First-principles data

r2SCAN run on Lu3RhPd2Ga3 (P-62m) finished: mass density = 10.50 g/cc, formation energy with respect to competing phases = 21 meV/atom, cohesive energy = 4.81 eV atom⁻¹, DOS at the Fermi level = 0.70 per eV per atom
r2SCAN run on Cu2(PO4)Cl (P21/c) finished: mass density = 3.97 g/cc, formation energy with respect to competing phases = 115 meV/atom, cohesive energy = 4.36 eV atom⁻¹
r2SCAN+rVV10 run on GaZrS2 (R-3m) finished: mass density = 4.66 g/cc, formation energy with respect to competing phases = 218 meV/atom, cohesive energy = 4.95 eV atom⁻¹, DOS at the Fermi level = 0.40 per eV per atom
r2SCAN run on NaAuHfTe3 (P21/m) finished: mass density = 7.70 g/cc, cohesive energy = 3.75 eV atom⁻¹
r2SCAN run on LuReC2 (P63/mmc) finished: mass density = 13.93 g/cc, formation energy with respect to competing phases = 91 meV/atom, cohesive energy = 7.09 eV atom⁻¹, DOS at the Fermi level = 0.07 per eV per atom
PBEsol run on PdIn (Pm-3m) finished: mass density = 10.73 g/cc, mean distance to the closest neighbouring atom = 2.812 Å, a-axis lattice constant = 3.247 Å, ⟨d⟩ from the Pd site to its 8 NNs = 2.812 Å; vs expt.: a = 3.246 Å (CsCl type)
PBE run on KV2O4 (P21/m) finished: mass density = 3.58 g/cc, formation energy with respect to competing phases = 31 meV/atom, cohesive energy = 5.70 eV atom⁻¹, DOS at the Fermi level = 0.66 per eV per atom
PBEsol run on ZnPt (Pm-3m) finished: mass density = 15.50 g/cc, mean distance to the closest neighbouring atom = 2.627 Å, a-axis lattice constant = 3.033 Å, ⟨d⟩ from the Zn site to its 8 NNs = 2.627 Å
PBE run on LaNbO4 (I41/a) finished: mass density = 5.67 g/cc, formation energy with respect to competing phases = -89 meV/atom, cohesive energy = 7.11 eV atom⁻¹; vs expt.: LaNbO4 (monoclinic, C2/c): density 5.906 g/cm³ (powder, X-ray density, XRD unit cell)
PBE run on Ba2HgSb2 (Ibam) finished: mass density = 6.14 g/cc, formation energy with respect to competing phases = -7 meV/atom, cohesive energy = 2.70 eV atom⁻¹, DOS at the Fermi level = 0.089 per eV per atom
r2SCAN run on AuIrF6 (P-1) finished: mass density = 7.34 g/cc, formation energy with respect to competing phases = 31 meV/atom, cohesive energy = 3.38 eV atom⁻¹
r2SCAN run on RbIO3 (R3m) finished: mass density = 4.62 g/cc, formation energy with respect to competing phases = -114 meV/atom, cohesive energy = 3.12 eV atom⁻¹; vs expt.: density 4.471 g/cm³ (305 K)
r2SCAN+rVV10 run on Cs2TeSeS (P21) finished: mass density = 4.52 g/cc, formation energy with respect to competing phases = 3 meV/atom, cohesive energy = 3.01 eV atom⁻¹
r2SCAN run on Li2Zn3Ga (P63/mmc) finished: mass density = 4.99 g/cc, cohesive energy = 1.96 eV atom⁻¹, DOS at the Fermi level = 0.27 per eV per atom
r2SCAN run on Ni2ScO4 (I41/a) finished: mass density = 5.64 g/cc, formation energy with respect to competing phases = 59 meV/atom, cohesive energy = 5.58 eV atom⁻¹
r2SCAN run on KBaSb (F-43m) finished: mass density = 3.53 g/cc, cohesive energy = 2.79 eV atom⁻¹
r2SCAN run on Ga2Si2O7 (C2/m), spin-unpolarized finished: mass density = 4.47 g/cc, cohesive energy = 5.71 eV atom⁻¹
PBE run on La2MgCu2 (P4/mbm) finished: mass density = 5.73 g/cc, formation energy with respect to competing phases = -13 meV/atom, cohesive energy = 3.60 eV atom⁻¹, DOS at the Fermi level = 1.00 per eV per atom
r2SCAN+D4 run on SBr4 (P-43m) finished: mass density = 3.39 g/cc
rev-vdW-DF2 run on BaI2F (P4/nmm) finished: mass density = 4.97 g/cc, formation energy with respect to competing phases = 60 meV/atom, DOS at the Fermi level = 0.11 per eV per atom
r2SCAN+D4 run on HfTiCl4 (Cm) finished: mass density = 5.00 g/cc, formation energy with respect to competing phases = 22 meV/atom
r2SCAN+rVV10 run on MgNi4P2 (P42/mnm) finished: mass density = 6.38 g/cc, cohesive energy = 4.65 eV atom⁻¹, DOS at the Fermi level = 0.457 per eV per atom
r2SCAN run on BiOBr (Pnma) finished: mass density = 7.52 g/cc, cohesive energy = 3.29 eV atom⁻¹; vs expt.: BiOBr (tetragonal, E0_1 type, P4/nmm): density 8.082 g/cm³
r2SCAN run on Sm2VRh3Si4 (C222) finished: mass density = 7.57 g/cc, formation energy with respect to competing phases = 42 meV/atom, DOS at the Fermi level = 0.38 per eV per atom
PBE run on TaNb3B4 (Pmm2) finished: mass density = 9.12 g/cc, formation energy with respect to competing phases = -2 meV/atom, cohesive energy = 7.57 eV atom⁻¹, DOS at the Fermi level = 0.24 per eV per atom
r2SCAN+D4 run on (CNCl)3(CO2) (Pmm2) finished: mass density = 1.67 g/cc, formation energy with respect to competing phases = 348 meV/atom
r2SCAN run on CaPdN (P42/mmc) finished: mass density = 5.34 g/cc, formation energy with respect to competing phases = 54 meV/atom, cohesive energy = 4.28 eV atom⁻¹, DOS at the Fermi level = 0.41 per eV per atom
r2SCAN run on HgPb5 (P-62m) finished: mass density = 11.37 g/cc, formation energy with respect to competing phases = 26 meV/atom, cohesive energy = 2.40 eV atom⁻¹, DOS at the Fermi level = 0.57 per eV per atom
r2SCAN run on Na2Au2In (R-3m) finished: mass density = 8.95 g/cc, cohesive energy = 2.57 eV atom⁻¹, DOS at the Fermi level = 0.35 per eV per atom
r2SCAN run on Rb2ThO3 (C2/m) finished: mass density = 6.16 g/cc, formation energy with respect to competing phases = -72 meV/atom, cohesive energy = 5.41 eV atom⁻¹; vs expt.: Rb2ThO3 (cubic): density 6.069 g/cm³ (theoretical (X-ray) density)
r2SCAN run on AgAuF5 (P2/c) finished: mass density = 6.01 g/cc, formation energy with respect to competing phases = 22 meV/atom, cohesive energy = 2.77 eV atom⁻¹
r2SCAN run on MgV2O6 (I4/mmm) finished: mass density = 1.49 g/cc, formation energy with respect to competing phases = 48 meV/atom, cohesive energy = 5.74 eV atom⁻¹